{"compound": "orthorhombic Ti3Ga5", "space_group": "Pmmm", "method": "r2SCAN", "E_hull [meV/atom]": 19, "cohesive energy (E_coh) [eV per atom]": 4.01, "density of states at the Fermi level [per eV per atom]": 0.45, "unenhanced Sommerfeld coefficient γ [mJ/(mol K²)]": 8.56, "mass density [g cm⁻³]": 6.61}
{"compound": "tetragonal PtCu4Zn5", "space_group": "P4/mmm", "method": "r2SCAN", "E_hull [meV/atom]": 26, "cohesive energy (E_coh) [eV per atom]": 3.06, "density of states at the Fermi level [per eV per atom]": 0.24, "unenhanced Sommerfeld coefficient γ [mJ/(mol K²)]": 5.7, "mass density [g cm⁻³]": 10.08, "formation energy per atom including spin-orbit coupling [eV per atom]": -0.196}
{"compound": "triclinic RhGe4P4", "space_group": "P1", "method": "r2SCAN", "E_hull [meV/atom]": 81, "cohesive energy (E_coh) [eV per atom]": 4.05, "density of states at the Fermi level [per eV per atom]": 0.35, "unenhanced Sommerfeld coefficient γ [mJ/(mol K²)]": 7.38, "mass density [g cm⁻³]": 5.14}
{"compound": "tetragonal Pd5GeP", "space_group": "P4/mmm", "method": "r2SCAN", "E_hull [meV/atom]": 58, "cohesive energy (E_coh) [eV per atom]": 4.42, "density of states at the Fermi level [per eV per atom]": 0.41, "unenhanced Sommerfeld coefficient γ [mJ/(mol K²)]": 6.79, "mass density [g cm⁻³]": 10.13}
{"compound": "tetragonal LaPtBi2", "space_group": "P4/nmm", "method": "r2SCAN+rVV10", "E_hull [meV/atom]": 78, "cohesive energy (E_coh) [eV per atom]": 4.65, "density of states at the Fermi level [per eV per atom]": 0.71, "unenhanced Sommerfeld coefficient γ [mJ/(mol K²)]": 6.68, "mass density [g cm⁻³]": 11.5, "formation energy per atom including spin-orbit coupling [eV per atom]": -0.745}
{"compound": "BaSn2Bi", "space_group": "Cmcm", "method": "r2SCAN+rVV10", "E_hull [meV/atom]": 113, "cohesive energy (E_coh) [eV per atom]": 3.39, "density of states at the Fermi level [per eV per atom]": 0.57, "unenhanced Sommerfeld coefficient γ [mJ/(mol K²)]": 5.40, "mass density [g cm⁻³]": 7.41, "formation energy per atom including spin-orbit coupling [eV per atom]": -0.474}
{"compound": "monoclinic Rb7Au4H", "space_group": "C2/m", "method": "r2SCAN", "E_hull [meV/atom]": 34, "cohesive energy (E_coh) [eV per atom]": 2.01, "density of states at the Fermi level [per eV per atom]": 0.51, "unenhanced Sommerfeld coefficient γ [mJ/(mol K²)]": 14.5, "mass density [g cm⁻³]": 4.87, "formation energy per atom including spin-orbit coupling [eV per atom]": -0.204}
{"compound": "rhombohedral Sc4Pd2Cu", "space_group": "R-3m", "method": "r2SCAN", "E_hull [meV/atom]": 78, "cohesive energy (E_coh) [eV per atom]": 4.57, "density of states at the Fermi level [per eV per atom]": 0.70, "unenhanced Sommerfeld coefficient γ [mJ/(mol K²)]": 11.55, "mass density [g cm⁻³]": 5.55}
{"compound": "orthorhombic CuTaVS4", "space_group": "Imma", "method": "r2SCAN", "E_hull [meV/atom]": 24, "cohesive energy (E_coh) [eV per atom]": 5.10, "density of states at the Fermi level [per eV per atom]": 0.33, "unenhanced Sommerfeld coefficient γ [mJ/(mol K²)]": 5.46, "mass density [g cm⁻³]": 5.62, "formation energy per atom including spin-orbit coupling [eV per atom]": -1.051}
{"compound": "orthorhombic IrCuAl2", "space_group": "Cmme", "method": "r2SCAN", "E_hull [meV/atom]": 0.0, "cohesive energy (E_coh) [eV per atom]": 5.27, "density of states at the Fermi level [per eV per atom]": 0.08, "unenhanced Sommerfeld coefficient γ [mJ/(mol K²)]": 0.76, "mass density [g cm⁻³]": 9.68, "formation energy per atom including spin-orbit coupling [eV per atom]": -0.708}
{"compound": "Sc4C2S", "space_group": "Cmcm", "method": "r2SCAN", "E_hull [meV/atom]": 52, "cohesive energy (E_coh) [eV per atom]": 5.99, "density of states at the Fermi level [per eV per atom]": 0.36, "unenhanced Sommerfeld coefficient γ [mJ/(mol K²)]": 5.88, "mass density [g cm⁻³]": 3.61}
{"compound": "Zr8Cu3Zn", "space_group": "P4/mmm", "method": "r2SCAN", "E_hull [meV/atom]": 6, "cohesive energy (E_coh) [eV per atom]": 5.03, "density of states at the Fermi level [per eV per atom]": 0.67, "unenhanced Sommerfeld coefficient γ [mJ/(mol K²)]": 19.0, "mass density [g cm⁻³]": 6.97}
{"compound": "hexagonal Ti3C2S", "space_group": "P63/mmc", "method": "r2SCAN", "E_hull [meV/atom]": 0.0, "cohesive energy (E_coh) [eV per atom]": 6.65, "density of states at the Fermi level [per eV per atom]": 0.22, "unenhanced Sommerfeld coefficient γ [mJ/(mol K²)]": 3.06, "mass density [g cm⁻³]": 4.73}
{"compound": "orthorhombic Y5Pd2Al4", "space_group": "Pbam", "method": "r2SCAN", "E_hull [meV/atom]": 22, "cohesive energy (E_coh) [eV per atom]": 4.58, "density of states at the Fermi level [per eV per atom]": 0.57, "unenhanced Sommerfeld coefficient γ [mJ/(mol K²)]": 14.7, "mass density [g cm⁻³]": 5.13}
{"compound": "tetragonal Y2MgRh5Ge2", "space_group": "P4/mbm", "method": "r2SCAN", "E_hull [meV/atom]": 36, "cohesive energy (E_coh) [eV per atom]": 5.30, "density of states at the Fermi level [per eV per atom]": 0.27, "unenhanced Sommerfeld coefficient γ [mJ/(mol K²)]": 6.4, "mass density [g cm⁻³]": 8.41}
{"compound": "α-U2N3", "method": "r2SCAN", "E_hull [meV/atom]": 0.0, "cohesive energy (E_coh) [eV per atom]": 6.73, "density of states at the Fermi level [per eV per atom]": 0.74, "unenhanced Sommerfeld coefficient γ [mJ/(mol K²)]": 8.70, "mass density [g cm⁻³]": 11.16, "formation energy per atom including spin-orbit coupling [eV per atom]": -1.727, "observed": "density 11.3 g/cm³ (bixbyite), formation enthalpy -169.4 kcal/mol (298 K, dissociation pressure)"}
{"compound": "Ti4C3N", "space_group": "Pm-3m", "method": "r2SCAN", "E_hull [meV/atom]": 0.0, "cohesive energy (E_coh) [eV per atom]": 7.05, "density of states at the Fermi level [per eV per atom]": 0.21, "unenhanced Sommerfeld coefficient γ [mJ/(mol K²)]": 4.00, "mass density [g cm⁻³]": 5.04}
{"compound": "monoclinic La3Ru2Al3", "space_group": "C2/m", "method": "r2SCAN", "E_hull [meV/atom]": 75, "cohesive energy (E_coh) [eV per atom]": 4.87, "density of states at the Fermi level [per eV per atom]": 0.50, "unenhanced Sommerfeld coefficient γ [mJ/(mol K²)]": 9.52, "mass density [g cm⁻³]": 6.09}
{"compound": "ZrTiN", "space_group": "C2/m", "method": "r2SCAN", "E_hull [meV/atom]": 61, "cohesive energy (E_coh) [eV per atom]": 6.41, "density of states at the Fermi level [per eV per atom]": 0.69, "unenhanced Sommerfeld coefficient γ [mJ/(mol K²)]": 4.86, "mass density [g cm⁻³]": 5.89}
{"compound": "orthorhombic Y2MnCo2", "space_group": "Immm", "method": "r2SCAN", "E_hull [meV/atom]": 57, "cohesive energy (E_coh) [eV per atom]": 4.27, "density of states at the Fermi level [per eV per atom]": 0.50, "unenhanced Sommerfeld coefficient γ [mJ/(mol K²)]": 5.90, "mass density [g cm⁻³]": 6.18}
{"compound": "monoclinic HTeSe2", "space_group": "C2/m", "method": "r2SCAN+rVV10", "E_hull [meV/atom]": 50, "cohesive energy (E_coh) [eV per atom]": 2.52, "density of states at the Fermi level [per eV per atom]": 0.20, "unenhanced Sommerfeld coefficient γ [mJ/(mol K²)]": 1.88, "mass density [g cm⁻³]": 4.89, "formation energy per atom including spin-orbit coupling [eV per atom]": 0.040}
{"compound": "tetragonal PbY2O2", "space_group": "I4/mmm", "method": "r2SCAN", "E_hull [meV/atom]": 0.0, "cohesive energy (E_coh) [eV per atom]": 6.15, "density of states at the Fermi level [per eV per atom]": 0.24, "unenhanced Sommerfeld coefficient γ [mJ/(mol K²)]": 2.80, "mass density [g cm⁻³]": 6.71, "formation energy per atom including spin-orbit coupling [eV per atom]": -2.820}
{"compound": "CaCu2In5", "space_group": "Immm", "method": "r2SCAN", "E_hull [meV/atom]": 63, "cohesive energy (E_coh) [eV per atom]": 2.94, "density of states at the Fermi level [per eV per atom]": 0.26, "unenhanced Sommerfeld coefficient γ [mJ/(mol K²)]": 4.88, "mass density [g cm⁻³]": 6.90}
{"compound": "monoclinic U2Np3ScP6", "space_group": "C2/m", "method": "r2SCAN", "E_hull [meV/atom]": 14, "cohesive energy (E_coh) [eV per atom]": 5.52, "density of states at the Fermi level [per eV per atom]": 0.52, "unenhanced Sommerfeld coefficient γ [mJ/(mol K²)]": 14.5, "mass density [g cm⁻³]": 8.58, "formation energy per atom including spin-orbit coupling [eV per atom]": -1.475}
{"compound": "orthorhombic HfRuSi", "space_group": "Ima2", "method": "r2SCAN", "E_hull [meV/atom]": 0.0, "cohesive energy (E_coh) [eV per atom]": 6.77, "density of states at the Fermi level [per eV per atom]": 0.32, "unenhanced Sommerfeld coefficient γ [mJ/(mol K²)]": 2.28, "mass density [g cm⁻³]": 11, "formation energy per atom including spin-orbit coupling [eV per atom]": -0.996}
{"compound": "tetragonal HfCo2Ga5", "space_group": "I4/mmm", "method": "r2SCAN", "E_hull [meV/atom]": 38, "cohesive energy (E_coh) [eV per atom]": 4.05, "density of states at the Fermi level [per eV per atom]": 0.35, "unenhanced Sommerfeld coefficient γ [mJ/(mol K²)]": 6.56, "mass density [g cm⁻³]": 9.42, "formation energy per atom including spin-orbit coupling [eV per atom]": -0.297}
{"compound": "Nb8Pd", "space_group": "Fmmm", "method": "r2SCAN", "E_hull [meV/atom]": 48, "cohesive energy (E_coh) [eV per atom]": 6.22, "density of states at the Fermi level [per eV per atom]": 0.92, "unenhanced Sommerfeld coefficient γ [mJ/(mol K²)]": 19.53, "mass density [g cm⁻³]": 8.90}
{"compound": "orthorhombic LiAgSn2S4", "space_group": "Fmm2", "method": "r2SCAN", "E_hull [meV/atom]": 75, "cohesive energy (E_coh) [eV per atom]": 3.41, "density of states at the Fermi level [per eV per atom]": 0.11, "unenhanced Sommerfeld coefficient γ [mJ/(mol K²)]": 2.16, "mass density [g cm⁻³]": 4.25, "formation energy per atom including spin-orbit coupling [eV per atom]": -0.561}
{"compound": "trigonal LaCeCu2Ge2", "space_group": "P-3m1", "method": "r2SCAN", "E_hull [meV/atom]": 0.0, "cohesive energy (E_coh) [eV per atom]": 4.63, "density of states at the Fermi level [per eV per atom]": 0.23, "unenhanced Sommerfeld coefficient γ [mJ/(mol K²)]": 3.30, "mass density [g cm⁻³]": 7.07}
{"compound": "CuGa", "space_group": "Pnma", "method": "r2SCAN", "E_hull [meV/atom]": 66, "cohesive energy (E_coh) [eV per atom]": 3.42, "density of states at the Fermi level [per eV per atom]": 0.22, "unenhanced Sommerfeld coefficient γ [mJ/(mol K²)]": 1.02, "mass density [g cm⁻³]": 7.89}
{"compound": "CaMg5In2", "space_group": "Immm", "method": "r2SCAN", "E_hull [meV/atom]": 29, "cohesive energy (E_coh) [eV per atom]": 2.12, "density of states at the Fermi level [per eV per atom]": 0.36, "unenhanced Sommerfeld coefficient γ [mJ/(mol K²)]": 6.88, "mass density [g cm⁻³]": 3.31}
{"compound": "monoclinic Sr2Ag2In", "space_group": "C2/m", "method": "r2SCAN", "E_hull [meV/atom]": 47, "cohesive energy (E_coh) [eV per atom]": 2.70, "density of states at the Fermi level [per eV per atom]": 0.65, "unenhanced Sommerfeld coefficient γ [mJ/(mol K²)]": 7.65, "mass density [g cm⁻³]": 5.68}